Calculated properties

Task: estimate the evGW0 from r²SCAN result for BaSrMgAs$_{2}$ (space group Cmc2$_{1}$).
Answer: minimum direct band gap (evGW0) 2.17 eV

Q: What does evGW0 from r²SCAN give for YAlH$_{6}$ (space group R-3m)?
A: The minimum direct band gap (evGW0) is 4.70 eV.